Calculated properties

Within r²SCAN, PdSi4P4 (space group P1, triclinic) is found to have a phonon free energy F_ph(50 K) of 55 meV atom⁻¹, a phonon free energy F_ph(100 K) of 54 meV atom⁻¹, a phonon free energy F_ph(200 K) of 44 meV atom⁻¹, a phonon free energy F_ph(298 K) of 26 meV atom⁻¹, a phonon free energy F_ph(600 K) of -69 meV atom⁻¹ and a phonon free energy F_ph(1000 K) of -251 meV atom⁻¹.

Zr3Cu2Ga4 (space group C2/m, monoclinic) was studied in r²SCAN, where its stiffness coefficient c11 equals 229 GPa, its stiffness coefficient c12 equals 89.5 GPa, its stiffness coefficient c13 equals 53.6 GPa, its stiffness coefficient c22 equals 251 GPa, its stiffness coefficient c23 equals 76.7 GPa and its stiffness coefficient c33 equals 249 GPa.

Within r2SCAN+SOC, TiInSn (space group Cmcm, orthorhombic) is found to have an E_form of -0.18 eV atom⁻¹.

Ni5Pt6 (space group P2/m) was studied in r²SCAN, where its magnetic polarization J equals 0.52 T and its spin polarization at the Fermi level equals -53 %.

Within r²SCAN, In2Ga2AlAs2P3 (space group Cm, monoclinic) is found to have an average ε_∞ of 9.794 and a n_avg (long-wavelength limit, mean over directions) of 3.130.

Within r²SCAN, Zr2Co (space group I4/mcm, tetragonal) is found to have a real dielectric function ε_1(633 nm) of -3.9 and an imaginary permittivity ε″ at 633 nm of 26.

Sc5CoIr4 (space group P4/mmm, tetragonal) was studied in r²SCAN, where its density equals 10.7 g/cc.

Within r²SCAN, SrPdCu4 (space group F-43m) is found to have a R(450 nm) of 52 %, a R(550 nm) of 55 %, a R(633 nm) of 64 % and a R(650 nm) of 65 %.